* orthorhombic Ag₂FeSnSe₄ (Pmn2₁): HSE06 hybrid DFT calculated band gap 0.95 eV
* Ta2O5 (C2/m), O 1s core level, reference: IrO2, in space group 136: r2SCAN meta-GGA BE relative to the VBM 528.41 eV, core-level shift -1.59 eV, initial-state shift -3.07 eV, relaxation contribution to the binding energy shift 1.48 eV
* rhombohedral Ag₈Ga₇MoO₁₆(0001) surface (R3̄m): r2SCAN meta-GGA surface energy γ 0.76 J/m²
* chalcopyrite MgSiAs₂ (I4̄2d): PET-OMAD-S (machine-learned potential) lowest ω_opt(Γ) (< 0 if imaginary) 66.24 cm⁻¹
* rhombohedral Cu₄Zr₇S₁₆ (R3m), Cl on the S site, site 9b at 0.17 0.83 0.02, in the growth that favours it most: r²SCAN with HSE06 band edges defect formation energy ΔHD,q (q = +1, EF = EV) -0.85 eV, defect formation energy ΔHD,q (q = 0, EF = EV) 0.24 eV
* MgMoCu2 (P4/mmm): r2SCAN meta-GGA bulk modulus B 131 GPa
* orthorhombic IrPtSi₂ (Pmc2₁): r2SCAN meta-GGA real part of the dielectric function at 633 nm 12, imaginary part of the dielectric constant at a wavelength of 633 nm 11
* hexagonal AgCuCr₂O₄ (P6̄m2): r²SCAN+U (remark: without LO-TO splitting) ω_max(Γ) 727 cm⁻¹
* rhombohedral Sr₂RhRuO₆ (R3̄): r2SCAN meta-GGA Pugh's ductility index (B/G) 2.74, compressional wave velocity 6.42 km/s, vt 3.18 km/s, vm 3.57 km/s, T_Debye 463 K, κ_min 1.3 W/(m K)
* rhombohedral TlIBr₂ (R3̄m): r²SCAN+rVV10 m*_DOS (electrons) 1.6 m0, Nc at 300 K 4.9e+19 cm^-3, gap to the next-higher conduction band 2.98 eV, hole effective mass 2.6 m0, hole DOS effective mass 14 m0, Nv at 300 K 1.3e+21 cm^-3
* hexagonal KCd(CO₃)F (P6̄c2): r2SCAN meta-GGA 2p orbital population per O atom (occupied states) 4.9, mean energy of the filled oxygen 2p states measured from the valence band edge -2.97 eV, 2p orbital population per F atom (occupied states) 5.8, mean energy of the filled fluorine 2p states measured from the valence band edge -2.68 eV
* In2Te2S (I41md): r²SCAN+rVV10 energy above the hull (EAH) 126 meV per atom, cohesion energy 3.09 eV/atom, volumetric mass density 4.32 g cm⁻³, SOC-corrected formation energy -0.408 eV/atom
* monoclinic Ag₂IrF₈ (C2/m): r²SCAN+rVV10 Bader volume averaged over Ag sites 16.9 Å³, Bader volume averaged over Ir sites 10.9 Å³, Bader volume averaged over F sites 13.7 Å³
* CsRb3Gd4S8 (R-3m), on the lattice of CsRb3Gd4Se8: HSE06 hybrid DFT Voigt–Reuss–Hill shear modulus 18.96 GPa, VRH-averaged elastic modulus E 45.41 GPa, c11 62.81 GPa, c12 13.04 GPa, c13 6.31 GPa, c33 50.67 GPa
* Y2WO6 (P212121), O vacancy, site 4a at 0.08 0.84 0.03: r²SCAN with HSE06 band edges (remark: further charges may be stable) number of unpaired electrons (q = +2) 0.00, number of unpaired electrons (q = +1) 1, number of unpaired electrons (q = 0) 2
* amorphous Ti54Nb26Bi20 oxide: r²SCAN+rVV10 (remark: a learned potential made the glass) specific mass 5.20 g cm⁻³
* rhombohedral Y₃MoO₆ (R3̄): r²SCAN+U phonon cutoff frequency 651 cm⁻¹, phonon band centre 329 cm⁻¹, first-moment Debye temperature 631 K, widest phononic band gap 11 cm⁻¹, E_ZPE 61.2 meV per atom, constant-volume specific heat (Cv, 298 K) 0.434 J/g·K
* orthorhombic Y₃GaS₆ (Cmc2₁), antisite Ga on the Y sublattice, site 8b at 0.18 0.4 0.09, in the growth that favours it most: r²SCAN with HSE06 band edges defect formation energy ΔHD,q (q = +2, EF = EV) -1.08 eV, defect formation energy ΔHD,q (q = 0, EF = EV) 1.16 eV, defect formation energy ΔHD,q (q = -1, EF = EV) 3.43 eV, defect formation energy ΔHD,q (q = -2, EF = EV) 5.77 eV
* orthorhombic FeScO₂Br₂ (Pmm2): r²SCAN+U+rVV10 bulk interlayer spacing 8.51 Å, shortest interatomic distance between layers 3.87 Å
* TaN (110)–single-layer WSi₂N₄ interface: r²SCAN+rVV10 (remark: the sheet didn't stay whole) work of adhesion W_adh for rigid separation 1.43 J/m², interfacial spacing 2.51 Å, contact work function 4.21 eV, shift of the vacuum level caused by the 2D overlayer -0.778 eV
* rhombohedral NaYS₂ (R3̄m), at 600 K: r2SCAN meta-GGA median MFP of heat-carrying phonons 8.0 nm, median phonon group velocity (heat-carrying modes) 2.7 km/s, median relaxation time of heat-carrying phonons 2.9 ps
* monoclinic Ba(C₂H₂O₄)(C₂O₄)·2H₂O (C2/c), hole carriers: HSE06+SOC (remark: The holes are so heavy that they may hop rather than move in bands, which the calculation assumes) thermopower at 300 K for a doping level of 1e+18 cm⁻³ 770 μV K⁻¹, thermopower at 300 K for a doping level of 1e+19 cm⁻³ 572 μV K⁻¹, thermopower at 300 K for a doping level of 1e+20 cm⁻³ 373 μV K⁻¹, thermopower at 300 K for a doping level of 1e+21 cm⁻³ 173 μV K⁻¹
* Nb2Cr3Si (R-3m): r2SCAN meta-GGA G-modulus 123 GPa, E-modulus 315 GPa, Poisson's ratio (μ) 0.28, volumetric mass density 7.48 g cm⁻³, incompressibility K 238 GPa, A^U 0.06
* orthorhombic Sc₄Hf₂Zr (Immm): r2SCAN meta-GGA local magnetic moment on Hf -0.05 μB